Computed values

1. ordered BaAg2Sb0.5As1.5 (space group P-4m2, #115): r2SCAN D(EF) 0.31 per eV per atom
2. La2Pt3Zn2 (space group Cmcm, #63): r2SCAN D(EF) 0.54 per eV per atom
3. SrPdPtIn2 (space group P4/nmm, #129): r2SCAN D(EF) 0.48 per eV per atom
4. Pr5Ni6In11 (space group Cmmm): r2SCAN D(EF) 0.36 per eV per atom
5. Rb3LiHg2F9 (space group P-3m1, #164): r2SCAN D(EF) 0.16 per eV per atom
6. ScMg2Pd5 (space group I4/mmm, #139): r2SCAN D(EF) 0.32 per eV per atom
7. BaTa4S8 (space group P-1, #2): r2SCAN+rVV10 D(EF) 0.37 per eV per atom
8. TiRhPdIn (space group I-4m2, #119): r2SCAN D(EF) 0.25 per eV per atom